Crystal  Space group  System  Theory  Surface energy [J/m²]
TiTa3N4  P-6m2  (11-20) surface  PBEsol  2.88
Dy4Cu3Ga  Im-3m, No. 229  (211)-oriented surface  r²SCAN  1.27
Rb2GeCl4  P21212, No. 18  (101)-oriented surface  r2SCAN+rVV10  0.22
ordered MgSn0.5Si0.5P2  I-4, No. 82  (100)-oriented surface, film thickness 8.7 Å  PBEsol  0.98